DFT results

Within Boltzmann equation in r2SCAN+rVV10, KBi [P2$_1$2$_1$2$_1$, #19] (temperature: 300) is found to have a κ$_l$,avg (300 K, phonon BTE, r2SCAN) of 0.34 W/mK, a worst-direction phonon thermal conductivity k$_{ph}$ at 300 K (Boltzmann transport, r2SCAN) of 0.20 W/mK and a ratio of maximum to minimum directional lattice thermal conductivity at 300 K from the Boltzmann transport equation with the r2SCAN functional of 2.61.
Within Boltzmann equation in r2SCAN, low-temperature monoclinic BiPO$_4$ (temperature: 300) is found to have a κ$_l$,avg (300 K, phonon BTE, r2SCAN) of 1.46 W/mK, a worst-direction phonon thermal conductivity k$_{ph}$ at 300 K (Boltzmann transport, r2SCAN) of 1.25 W/mK, a ratio of maximum to minimum directional lattice thermal conductivity at 300 K from the Boltzmann transport equation with the r2SCAN functional of 1.42, a r2SCAN BTE mode-averaged phonon linewidth normalized by frequency at 300 K of 4.1 % and a wave-like tunneling fraction of the lattice thermal conductivity at 300 K from the Boltzmann transport equation with r2SCAN of 28 %.
Within Boltzmann equation in r2SCAN, rhombohedral LaWN$_3$ (temperature: 300, grain: 50) is found to have a κ$_l$,avg (300 K, phonon BTE, r2SCAN) of 7.53 W/mK and a lattice contribution to the thermal conductivity κ$_{lat}$ (300 K, 50 nm grains, r2SCAN) of 5.1 W/mK.
Within Boltzmann equation in r2SCAN, LaGe$_2$O$_5$F [Cm, #8] (temperature: 300, grain: 20) is found to have a κ$_l$,avg (300 K, phonon BTE, r2SCAN) of 3.03 W/mK, a worst-direction phonon thermal conductivity k$_{ph}$ at 300 K (Boltzmann transport, r2SCAN) of 2.47 W/mK, a ratio of maximum to minimum directional lattice thermal conductivity at 300 K from the Boltzmann transport equation with the r2SCAN functional of 1.52, a r2SCAN BTE mode-averaged phonon linewidth normalized by frequency at 300 K of 4.5 %, a wave-like tunneling fraction of the lattice thermal conductivity at 300 K from the Boltzmann transport equation with r2SCAN of 15 % and a lattice contribution to the thermal conductivity κ$_{lat}$ (300 K, 20 nm grains, r2SCAN) of 1.9 W/mK.
Ba$_3$TeO$_6$ [C2/c, #15] (temperature: 300) was studied in Boltzmann equation in r2SCAN, where its κ$_l$,avg (300 K, phonon BTE, r2SCAN) equals 0.60 W/mK, its worst-direction phonon thermal conductivity k$_{ph}$ at 300 K (Boltzmann transport, r2SCAN) equals 0.54 W/mK, its ratio of maximum to minimum directional lattice thermal conductivity at 300 K from the Boltzmann transport equation with the r2SCAN functional equals 1.23, its mean phonon Γ/ω (r2SCAN, 300 K) equals 7.9 % and its proportion of the phonon thermal conductivity due to interband tunnelling at 300 K in r2SCAN equals 69 %.
Within Boltzmann equation in r2SCAN, PtSnSe [Pca2$_1$, #29] is found to have a κ$_l$,avg (300 K, phonon BTE, r2SCAN) of 9.77 W/mK.
BaZnAsF [P4/nmm] (temperature: 300) was studied in Boltzmann equation in r2SCAN+rVV10, where its κ$_l$,avg (300 K, phonon BTE, r2SCAN) equals 4.77 W/mK.
Rb$_2$ThO$_3$ [C2/m, #12] (temperature: 300) was studied in Boltzmann equation in r2SCAN, where its κ$_l$,avg (300 K, phonon BTE, r2SCAN) equals 1.41 W/mK.
CaCdF$_4$ [R$\bar{3}$m, #166] (temperature: 300) was studied in Boltzmann equation in r2SCAN, where its κ$_l$,avg (300 K, phonon BTE, r2SCAN) equals 3.86 W/mK.
Within Boltzmann equation in r2SCAN, arsenopyrite-type RuSbTe (temperature: 300) is found to have a κ$_l$,avg (300 K, phonon BTE, r2SCAN) of 17.73 W/mK and a wave-like tunneling fraction of the lattice thermal conductivity at 300 K from the Boltzmann transport equation with r2SCAN of 1 %.
Within Boltzmann equation in r2SCAN, 2H-YCuO$_2$ (temperature: 300, grain: 20) is found to have a κ$_l$,avg (300 K, phonon BTE, r2SCAN) of 21.74 W/mK, a worst-direction phonon thermal conductivity k$_{ph}$ at 300 K (Boltzmann transport, r2SCAN) of 19.45 W/mK, a ratio of maximum to minimum directional lattice thermal conductivity at 300 K from the Boltzmann transport equation with the r2SCAN functional of 1.35, a r2SCAN BTE mode-averaged phonon linewidth normalized by frequency at 300 K of 1.7 %, a wave-like tunneling fraction of the lattice thermal conductivity at 300 K from the Boltzmann transport equation with r2SCAN of 1 % and a lattice contribution to the thermal conductivity κ$_{lat}$ (300 K, 20 nm grains, r2SCAN) of 4.9 W/mK.
Within Boltzmann equation in r2SCAN, hexagonal NaTaW₂S₆ [No. 189] (temperature: 300) is found to have a κ$_l$,avg (300 K, phonon BTE, r2SCAN) of 13.03 W/mK.